* pyrochlore Nd2Zr2O7: r²SCAN (remark: 4f levels left out) ΔE_hull 0.0 meV/atom, ρ_calc 6.30 g/cm³; vs measured: density 6.34 g/cm³
* Ti3Ga2Al3 intermetallic (space group Pmmm): r²SCAN L* (CIELAB colour) 77, redness (a*) 0.00, b* value 3, CIELAB chroma C* 3